Calculated properties

compound & space group & method & remark & result \\
\hline
IrU & Cmcm, No. 63 & DFT-r2SCAN & - & volume of the conventional unit cell (8 atoms) 169.6 Å³ \\
PdCo2Fe3 & P-3m1, No. 164 & DFT-PBEsol & - & volume of the unit cell (6 atoms) 71.66 Å³ \\
MnFe4IrSi2 & P-4m2 & DFT-r2SCAN & - & volume of the unit cell (Z = 1) 94.64 Å³ \\
PtNiSi & Pnma, No. 62 & DFT-r2SCAN & - & cell volume V 151.1 Å³; number of atoms in the cell 12; volume per atom 12.59 Å³ \\
VCu3Au4 & Pmma & DFT-r2SCAN & - & volume of the unit cell 240.2 Å³; number of atoms in the cell 16 \\
SnGaAu2 & P-6m2, No. 187 & DFT-r2SCAN & - & cell volume V (4 atoms) 83.48 Å³ \\
Sn & I4/mmm & MACE-MPA-0+D3(BJ) (machine-learned potential) & - & unit cell volume (8 atoms) 290.1 Å³ \\
Ba3Mg6Cu2AgIn3 & Fmm2 & PET-OMAD-S (machine-learned potential) & doubtful: it relaxed to a cell whose proportions differ from the given one's by over 8% & unit cell volume 1593 Å³; number of formula units Z 4 \\
Al3Ni2Sr & Cmcm, No. 63 & DFT-r2SCAN & - & volume of the conventional unit cell (24 atoms) 414.5 Å³; volume per atom 17.27 Å³ \\
spinel zinc gallate & - & DFT-r2SCAN & - & volume of the conventional unit cell (Z = 8) 577.9 Å³; volume per atom 10.32 Å³ \\
AgLi2AsS4 & I-42m, No. 121 & PET-OMat-S (machine-learned potential) & - & cell volume V 341.5 Å³; number of formula units Z 2 \\
Cu2LiCsSe3 & P42/mmc, No. 131 & DFT-r2SCAN & - & volume of the conventional unit cell (Z = 2) 328.7 Å³; volume per atom 23.48 Å³ \\
Cr2AgK3O8 & P-3m1, No. 164 & PBE+U & - & conventional cell volume (14 atoms) 234.9 Å³ \\
TiHfC2 & R-3m, No. 166 & DFT-PBE & - & conventional cell volume (hexagonal axes) 137.3 Å³; number of formula units Z 3; volume per atom 11.44 Å³ \\
Ni2Si (dinickel silicide) & I4/mmm, No. 139 & DFT (LDA) & - & volume of the conventional unit cell 70.22 Å³; number of atoms in the cell 6; volume per atom 11.70 Å³ \\
CuAu3Mn2 & P4/mmm, No. 123 & BEEF-vdW & - & conventional cell volume (Z = 1) 99.01 Å³; volume per atom 16.50 Å³ \\
Li2NaInCl6 & R3 & r2SCAN+D3(BJ) & - & unit-cell volume (hexagonal axes) 644.6 Å³; number of atoms in the cell 30 \\
La2PF2 & P-3m1 & DFT-PBEsol & - & cell volume 100.9 Å³; number of atoms in the cell 5 \\
Ti6IrBi & Pm-3 & DFT-PBEsol & - & conventional cell volume 131.7 Å³; number of atoms in the cell 8 \\
MnRhP & Pnma & DFT-PBEsol & - & conventional cell volume (Z = 4) 152.5 Å³; volume per atom 12.71 Å³ \\
ZnPd14Mn & Amm2, No. 38 & DFT-r2SCAN & - & unit cell volume 475.2 Å³; number of formula units Z 2 \\
NH4Al(CO3)(OH)2 & Pnma & r2SCAN+rVV10 & - & cell volume (56 atoms) 438.5 Å³ \\
AsF5 (arsenic pentafluoride) & P63/mmc, No. 194 & r2SCAN+rVV10 & - & conventional cell volume 164.6 Å³; number of atoms in the cell 12 \\
SnInLaCa & Amm2, No. 38 & DFT-PBEsol & - & cell volume 244.3 Å³; number of formula units Z 2 \\